First-principles data

Crystal, Space group, System, Theory, Remark, E_vac − E_VBM [eV]
Sr₂YNbO₆, P2₁/c, "(010) slab, O-terminated, with O and SrO beneath, from the bulk band edges", HSE06 hybrid DFT, -, 7.1
BiTiSbO₆, P3̄1c, "(0001) slab, terminated by a half-occupied layer of Bi, with 3 O beneath, from the bulk band edges", r2SCAN meta-GGA, -, 5.2
Sr₈Bi₄OF₂, I4/mmm, "(103) slab, Sr-terminated, with F beneath, from the bulk band edges", HSE06 hybrid DFT, -, 2.5
La₁₁Mn₃C₁₈, R3̄, "(0001) slab, La-terminated, with La₉Mn₃C₁₈ beneath, from the bulk band edges", r2SCAN meta-GGA, -, 2.8
CdZn₂S₃, Cc, "(331̄) slab, CdZn₂S₃-terminated, with CdZn₂S₃ beneath, from the bulk band edges", r2SCAN meta-GGA, -, 6.3
CdZnTeSe, R3m, "(011̄8) slab, terminated by a half-occupied layer of CdSe, with ZnTe beneath, from the bulk band edges", HSE06 hybrid DFT, -, 5.8
Ba₂AlTaO₆, Fm3̄m, (110) slab, r2SCAN meta-GGA, -, 6.0
rhombohedral NaN₃, -, "(101̄0) slab, t_film = 5.3 Å", r2SCAN meta-GGA, -, 4.2
Al₂BAs₃, I4̄m2, "(100) slab, t_film = 7.5 Å", r2SCAN meta-GGA, -, 5.0
β-Mg2P2O7, C2/m, "(110) surface, ending in 2 O over Mg, from the bulk band edges", r2SCAN meta-GGA, -, 7.8
AgAu₂Sc₂InO₆, C2/m, (131̄) slab, r2SCAN meta-GGA, -, 5.3
LiSrAl2N3, P63/mmc, (11-22) surface, r2SCAN meta-GGA, -, 1.7
YAgSn₂S₄, P2/m, "(100) slab, terminated by a half-occupied layer of YSn, with 2 S beneath, from the bulk band edges", r2SCAN meta-GGA, -, 4.1
Ba₄Bi₂O₉, P2₁/c, (201) slab, r2SCAN meta-GGA, -, 4.8
SrCu₂SiS₄, I4̄2m, "(100) slab, t_film = 6.1 Å", r2SCAN meta-GGA, -, 5.0
VOF₃, P2₁/c, "(001) slab, F-terminated, with F beneath, from the bulk band edges", HSE06 hybrid DFT, -, 11.4
BaCuSi₂P₃, P2₁/m, "(001) slab, Ba-terminated, with 2 P beneath, from the bulk band edges", r2SCAN meta-GGA, -, 2.0
SrAl2S4, Fddd, "(001) surface, ending in half a plane of Sr over S, from the bulk band edges", HSE06 hybrid DFT, -, 5.2
K₂BC₃N₃, Fdd2, "(010) slab, t_film = 13.3 Å", r2SCAN meta-GGA, -, 3.9
CdAlSbS, R3m, (11-20) surface, r2SCAN+rVV10, -, 5.3
C₂H₇GdO₈S, P1̄, "(011̄) slab, O-terminated, with H beneath, from the bulk band edges", r2SCAN+rVV10, -, 7.6
Ga₆Se₅S, -, 2D form, HISS, doubtful, 6.6
Cd₃S₂Se, Cc, "(010) slab, t_film = 10.9 Å", BLYP+D3, -, 5.5
Pt₂Se₃Te, -, 2D form, DFT-LDA, -, 5.4
C26H36Cd2N2S6, P-1, "(010) surface, ending in 2 H over H, from the bulk band edges", HSE06 hybrid DFT, -, 4.7
Be₂Ge₂AsP₃, C2, "(111̄) slab, BeP-terminated, with GeP beneath, from the bulk band edges", r2SCAN meta-GGA, -, 5.4
BaCu₂SnSeS₃, P1, "(110) slab, S-terminated, with S and Cu beneath, from the bulk band edges", r2SCAN+rVV10, -, 5.4
CsLaP₄O₁₂, P2₁, "(100) slab, O-terminated, with a half-occupied layer of O and PO beneath, from the bulk band edges", HSE06 hybrid DFT, -, 9.3
Ba₂Mn₂OSe₂F₂, I4/mmm, "(101) slab, MnO-terminated, with Ba beneath, from the bulk band edges", HSE06 hybrid DFT, -, 3.6
Li₅La₅Si₄N₁₂, P4̄b2, "(101) slab, terminated by LaN₂ (out of LiLaSiN₂), with LiN beneath, from the bulk band edges", r2SCAN meta-GGA, -, 3.6
GaV₃O₈, Cm, "(010) slab, GaV₃O₈-terminated, with GaV₃O₈ beneath, from the bulk band edges", r2SCAN+U, -, 5.7
InGaSe2, -, "sheet, two layers, parallel, Se over Se", DFT-LDA, doubtful, 5.7